DFT results

Crystal  Space group  System  Theory  Remark  Result  experiment
Al$_{2}$As$_{5}$Ga$_{2}$In  I$\bar{4}$m2, No. 119  -  revTPSS  doubtful: it includes the strain energy of another functional's geometry  enthalpy of formation -0.32 eV per atom  -
AsCdCs  P4/nmm, No. 129  (100) facet, 9.2 Å film  HSE06  -  surface electron affinity 2.24 eV  -
AuCu$_{3}$In$_{5}$Sn$_{3}$  Cm, No. 8  -  HSE06  -  enthalpy of formation -0.07 eV per atom  -
BaCo$_{2}$(PO$_{4}$)$_{2}$·H$_{2}$O  C2, No. 5  -  r2SCAN+U  -  number of electrons in occupied 5p states per Ba atom 6.0; barium 5p band centre (filled states only, valence band top at zero) -10.75 eV; number of electrons in occupied 3d states per Co atom 7.2; cobalt 3d band centre (filled states only, valence band top at zero) -2.23 eV; number of electrons in occupied 1s states per H atom 0.4; hydrogen 1s band centre (filled states only, valence band top at zero) -8.30 eV  -
As$_{3}$La$_{8}$SbTe$_{4}$  R$\bar{3}$m, No. 166  -  r2SCAN+rVV10  -  average QTAIM atomic volume of La 24.1 Å3; average QTAIM atomic volume of Sb 42.1 Å3; average QTAIM atomic volume of As 36.4 Å3; average QTAIM atomic volume of Te 43.0 Å3  -
IrRhTa  P6$_{3}$/mmc, No. 194  -  r²SCAN  -  NN Ta–Rh separation 2.54 Å; nearest-neighbour spacing d(Ir–Ir) 2.73 Å  -
B$_{2}$FeNb$_{2}$  P4/mbm, No. 127  -  GGA-PBEsol  -  electron-phonon resistivity at 300 K 37.0 μΩ-cm  -
Co5Ge3  Cmmm  (110) surface, ending in half a plane of CoGe over Co  r²SCAN  -  average surface stress (f$_{xx}$ + f$_{yy}$)/2 (positive in tension) 2.2 N/m  -
Sr2Ni3RhAs4  P-4m2  -  r²SCAN  -  log-log slope of magnetic moment versus volume 1.93; hydrostatic bulk modulus 102 GPa  -
tetragonal ZrS(001)/orthorhombic V$_{3}$B$_{4}$(112)  -  -  r2SCAN+rVV10  -  work of separation per unit area 1.53 J/m^2; minimum interfacial distance 2.10 Å; contact potential difference -1.42 eV  -
InNiS$_{3}$Ti  P2$_{1}$/m, No. 11  -  r²SCAN  -  g(E$_{F}$) 0.46 per eV per atom  -
CuNiS$_{3}$Sb  P2$_{1}$2$_{1}$2$_{1}$, No. 19  $\mathrm{Cu_{Ni}}$  HSE06  -  (+/0) charge transition level above the VBM 0.14 eV; (+/0) charge transition level below the CBM 1.28 eV; (0/-) charge transition level above the VBM 0.97 eV; (0/-) charge transition level below the CBM 0.45 eV  -
Al$_{2}$Bi$_{3}$Ga$_{3}$Sb$_{2}$  C2, No. 5  +1.6% biaxial strain in the (001) plane  SevenNet-l3i5 (machine-learned potential)  -  wavenumber of the lowest-lying optical phonon at the Brillouin zone centre (negative if imaginary) 47.95 cm⁻¹  -
AlH$_{6}$K$_{2}$Li  R$\bar{3}$m, No. 166  -  r²SCAN  -  position of the strongest Raman peak 1541 cm⁻¹; area % of the strongest Raman peak 38; Raman scattering efficiency S of the strongest mode 150 ×10⁻⁹ per cm per sr; Raman efficiency (total) 400 ×10⁻⁹ per cm per sr; mean ε$_{∞}$ 3.14  -
CuPd$_{2}$Sn$_{4}$  R$\bar{3}$m, No. 166  at 1 GPa  r²SCAN  -  wavenumber of the lowest-lying optical phonon at the Brillouin zone centre (negative if imaginary) 52.09 cm⁻¹  -
AuK$_{2}$Sb  Cmcm, No. 63  -  r2SCAN+rVV10  -  axial strain ε$_{a}$ (%) at a volume strain of 1% 0.38; percent change in lattice parameter b per 1% change in volume 0.06; percentage change in lattice constant c for a volume change of 1% 0.57  -
Cd$_{2}$Hg$_{2}$S$_{3}$Se$_{3}$Zn$_{2}$  P1, No. 1  P1 order with 75% unlike pairs  r²SCAN  -  cell volume per atom 25.1 Å^3/atom  -
P63/mmc Pr(0001) on P63/mmc MgMoN2(0001)  -  -  r2SCAN+rVV10  this method failed a lab check: work of separation  work of separation per unit area 2.51 J/m^2  -
Ge3N4  I-43d  -  r²SCAN  -  static dielectric constant ε$_{0}$ 11.1  Ge3N4 (amorphous): static permittivity = 8 (CVD film)
CGe$_{2}$Si$_{6}$Sn  Cm, No. 8  -  r²SCAN  -  mean nearest-neighbor distance d$_{NN}$(Ge) 2.013 Å; mean nearest-neighbor distance d$_{NN}$(Sn) 2.271 Å  -
Al$_{3}$Pd$_{2}$Ti  P4/mmm, No. 123  -  r²SCAN  -  shear elastic modulus 65 GPa; modulus of elasticity in tension 170 GPa  -
Ni$_{9}$S$_{2}$Sn$_{2}$  I$\bar{4}$m2, No. 119  -  r²SCAN  -  ε$_{2}$^inter(0.5 eV) 56; ε$_{2}$^inter(0.75 eV) 63; ε$_{2}$^inter(1 eV) 51; ε$_{2}$^inter(1.25 eV) 43; ε$_{2}$^inter(1.5 eV) 35; ε$_{2}$^inter(2 eV) 17  -
AsBiGaIn  Pmm2, No. 25  1 + 1 superlattice  vdW-DF3-opt1  -  density of states N(E) averaged over approximately E$_{F}$ ± 0.4 eV 0.140 states/eV per atom  -
CsF$_{12}$K$_{4}$Pd$_{3}$  Im$\bar{3}$, No. 204  -  r²SCAN  -  μ_Pd 0.20 μ_B  -